First-principles data

When Ag3Bi2CsRb2 (space group R-3m) is calculated with PBE, the calculated direct band gap is 1.30 eV.
When CaO4Rb2Sn (space group P2/m) is calculated with HSE06, the calculated direct band gap is 3.62 eV.
When Si16Sb6As32Te9 (space group P-3) is calculated with HSE06, the calculated direct band gap is 0.58 eV.
When AgP2S6Tl (space group P-31c) is calculated with HSE06, the calculated direct band gap is 1.23 eV.
When Nd2O2Se3Ti (space group C222_1) is calculated with HSE06 (remark: 4f levels left out), the calculated direct band gap is 1.17 eV.
We ran HSE06 on Br2OY (space group C2/m) and found that its calculated direct band gap is 3.52 eV.
We ran HSE06 on Ni2PtO6 (space group P-31m) and found that its calculated direct band gap is 2.39 eV.
When BaCaCl8 (space group P2/m) is calculated with HSE06, the calculated direct band gap is 3.85 eV.
When α-NaFeO2-type HfN2Sr is calculated with HSE06, the calculated direct band gap is 1.86 eV.
We ran HSE06 on AgB2CuS4 (space group I-4) and found that its calculated direct band gap is 3.07 eV.
When Ge2H (space group R-3m) is calculated with HSE06+D3, the calculated direct band gap is 1.38 eV and the volumetric mass density is 4.51 g/cm^3.
When c-Na3PSe4 is calculated with r2SCAN, the calculated direct band gap is 1.54 eV.